Computed values

PET-MAD-S 1.6 (machine-learned potential) predicts that Ta4W3 [Fmmm, no. 69] has a unit-cell volume of 477.7 Å³ and a number of atoms in the cell of 28.

HSE06 predicts that Pb2ZrHfO6 [R3m] has a unit-cell volume (hexagonal axes) of 436.5 Å³ and a number of formula units Z of 3.

r2SCAN predicts that Sc4Ga3Si5 [Cm, no. 8] has a unit-cell volume of 416.0 Å³ and a number of formula units Z of 2.

r2SCAN gives MgMnSe2 [P-4m2, no. 115] a unit-cell volume (4 atoms) of 102.6 Å³ and a volume per atom of 25.66 Å³.

PBE predicts that In2GaAs3 [P3m1, no. 156] has a unit-cell volume (6 atoms) of 166.1 Å³ and a volume per atom of 27.69 Å³.

PET-MAD-S 1.6 (machine-learned potential) predicts that ordered Cd0.5Zn0.5O [P-4m2, no. 115] has a unit-cell volume of 55.31 Å³ and a number of atoms in the cell of 4.

vdW-DF-cx predicts that Tl2Sn2Po3 [R-3m, no. 166] has a unit-cell volume (hexagonal axes, 21 atoms) of 719.2 Å³.

PBEsol gives CsCNO [Pnma, no. 62] a unit-cell volume (Z = 4) of 375.6 Å³ and a volume per atom of 23.48 Å³.

r2SCAN gives FeCoB2 [P21/m, no. 11] a unit-cell volume (Z = 2) of 62.56 Å³.

PET-OMat-S (machine-learned potential) gives ordered Ta0.25Nb0.75O2 [Cmmm, no. 65] a unit-cell volume (24 atoms) of 293.6 Å³.

r2SCAN gives K5IO6 [P31m] a unit-cell volume (Z = 1) of 221.2 Å³ and a volume per atom of 18.43 Å³.

PBE gives WC-type HfN a unit-cell volume (2 atoms) of 24.03 Å³.

r2SCAN predicts that GeRu2O5 [C2/c, no. 15] has a unit-cell volume of 332.8 Å³ and a number of formula units Z of 4.

PBEsol gives V4C3N [Pm-3m, no. 221] a unit-cell volume of 69.30 Å³ and a number of atoms in the cell of 8.

r2SCAN predicts that InGa2BP4 [P-42m, no. 111] has a unit-cell volume (Z = 1) of 152.3 Å³.

PBE gives Nb4WSi [P4/mcc] a unit-cell volume of 211.1 Å³, a number of formula units Z of 2 and a volume per atom of 17.59 Å³.

HSE06+D3 gives RhSbS [P213, no. 198] a unit-cell volume (Z = 4) of 210.5 Å³.

BLYP gives LaVI5O16 [P21/c, no. 14] a unit-cell volume of 1583 Å³ and a number of atoms in the cell of 92.

MEAM (force field) gives MnCoNi2 [I4/mmm] a unit-cell volume of 90.15 Å³, a number of formula units Z of 2 and a volume per atom of 11.27 Å³.

PBEsol gives Sn2Ge3Se2Te3 [R3m] a unit-cell volume (hexagonal axes, 30 atoms) of 787.2 Å³ and a volume per atom of 26.24 Å³.

r2SCAN predicts that Sr3AgSn2 [Pnma] has a unit-cell volume of 825.8 Å³ and a number of atoms in the cell of 24.

PBE predicts that VPdIn [P63/mmc] has a unit-cell volume (Z = 2) of 103.2 Å³ and a volume per atom of 17.20 Å³.

r2SCAN predicts that SnS [Pnma, no. 62] (remark: doubtful: it relaxed to a cell whose proportions differ from the given one's by over 8%) has a unit-cell volume of 203.3 Å³ and a number of atoms in the cell of 8.

SevenNet-l3i5 (machine-learned potential) gives TaVSiGe [Pmm2, no. 25] (remark: doubtful: it relaxed to a cell whose proportions differ from the given one's by over 8%) a unit-cell volume of 124.5 Å³ and a number of atoms in the cell of 8.

r2SCAN gives WFe3B4 [Pm, no. 6] a unit-cell volume of 71.12 Å³ and a number of formula units Z of 1.

r2SCAN predicts that rock salt HoS has a unit-cell volume of 163.9 Å³ and a number of formula units Z of 4.

Stillinger-Weber (force field) predicts that Zn5S2SeTe2 [C222] has a unit-cell volume of 958.4 Å³ and a number of formula units Z of 4.

LDA predicts that CaAgAs [P63mc, no. 186] has a unit-cell volume (Z = 2) of 121.8 Å³ and a volume per atom of 20.30 Å³.

r2SCAN gives Zr2WB4N [R-3m, no. 166] a unit-cell volume (hexagonal axes, Z = 3) of 241.4 Å³ and a volume per atom of 10.06 Å³.

EAM (force field) predicts that Pt2Pd3 [Immm, no. 71] has a unit-cell volume (10 atoms) of 146.8 Å³.

LAK gives TiRu6P4 [P-6m2] a unit-cell volume of 152.0 Å³ and a number of atoms in the cell of 11.

revPBE predicts that EuPd2Si2 [I4/mmm] has a unit-cell volume (10 atoms) of 183.3 Å³ and a volume per atom of 18.33 Å³.